DFT results

We ran DFT-PBEsol on cubic Ga8Sb7P in F-43m and found that its volume of the conventional unit cell is 1754 Å³, its number of atoms in the cell is 64 and its volume per atom is 27.40 Å³.
When tetragonal Au4SiO8 in I41/a is calculated with r2SCANh, the volume of the conventional unit cell (52 atoms) is 751.4 Å³.
We ran AM05 on HfZrO4 in P-4m2 and found that its volume of the conventional unit cell (6 atoms) is 66.37 Å³.
We ran DFT-PBE on wurtzite AlN in P63mc and found that its volume of the conventional unit cell is 42.59 Å³ and its number of atoms in the cell is 4.
We ran DFT (LDA) on 2H-SiGe and found that its volume of the conventional unit cell is 82.77 Å³ and its number of atoms in the cell is 4.
When trigonal KTlSeO3 in P-3m1 is calculated with DFT-r2SCAN, the volume of the conventional unit cell is 234.5 Å³ and the number of formula units Z is 2.
When TiTaHfRu3 in P3m1 is calculated with optB86b-vdW, the volume of the conventional unit cell (Z = 1) is 93.57 Å³.
When rhombohedral La2PdI2 in R-3m is calculated with r2SCAN+rVV10, the volume of the conventional unit cell (hexagonal axes) is 531.3 Å³, the number of atoms in the cell is 15 and the volume per atom is 35.42 Å³.
We ran r2SCANh on Ag7Cd4MnSi4S16 in P1 and found that its volume of the conventional unit cell is 712.6 Å³, its number of atoms in the cell is 32 and its volume per atom is 22.27 Å³.
When tetragonal CsHBr2 in I4/mcm is calculated with DFT (LDA), the volume of the conventional unit cell is 493.2 Å³ and the number of atoms in the cell is 16.
We ran BLYP on LaGe2NbO8 in I-4m2 and found that its volume of the conventional unit cell is 324.1 Å³ and its number of atoms in the cell is 24.
We ran DFT-HSE06 on tetragonal NbPt in P4/mmm and found that its volume of the conventional unit cell (Z = 1) is 31.92 Å³.
We ran SevenNet-0 (machine-learned potential) on Sr2CaAl7 in P-4m2 and found that its volume of the conventional unit cell (Z = 1) is 247.1 Å³ and its volume per atom is 24.71 Å³.
We ran DFT-HSE06 on tetrarooseveltite (BiAsO4) and found that its volume of the conventional unit cell (Z = 4) is 302.9 Å³.
When rhombohedral ThRu3 in R-3m is calculated with DFT-r2SCAN, the volume of the conventional unit cell (hexagonal axes, Z = 9) is 641.9 Å³.
When hexagonal WNb2CN2 in P-6m2 is calculated with MACE-MPA-0 (machine-learned potential), the volume of the conventional unit cell is 64.42 Å³ and the number of atoms in the cell is 6.
We ran DFT-PBEsol on cubic AgBaCoH6 in F-43m and found that its volume of the conventional unit cell (Z = 4) is 383.1 Å³.
When Ca2Co2O5 in P2/c is calculated with r2SCAN+U, the volume of the conventional unit cell (72 atoms) is 872.6 Å³.
When tetragonal Hf3ZrO8 in P-42m is calculated with AM05, the volume of the conventional unit cell (12 atoms) is 130.5 Å³ and the volume per atom is 10.88 Å³.
When NbTeCl3 in C2 is calculated with r2SCAN+rVV10, the volume of the conventional unit cell is 592.2 Å³ and the number of formula units Z is 4.
We ran DFT-r2SCAN on tetragonal BeGa2SiN4 in I-4 and found that its volume of the conventional unit cell (16 atoms) is 155.8 Å³.
We ran AM05 on rock salt LiCl in Fm-3m and found that its volume of the conventional unit cell (8 atoms) is 134.3 Å³.
When tetragonal Ta4BC in P4/mcc is calculated with DFT-PBEsol, the volume of the conventional unit cell is 156.7 Å³ and the number of formula units Z is 2.
When monoclinic W3Al8 in C2/m is calculated with DFT-r2SCAN, the volume of the conventional unit cell (Z = 2) is 327.8 Å³.